DFT results

Q: What does DFT-r2SCAN give for C15 YIr2 (Fd-3m)?
A: The volume of the conventional unit cell is 428.4 Å³, the number of formula units Z is 8 and the volume per atom is 17.85 Å³.

Task: estimate the DFT-r2SCAN result for shandite Ni3Pb2S2.
Answer: volume of the conventional unit cell (hexagonal axes) 373.3 Å³ and number of formula units Z 3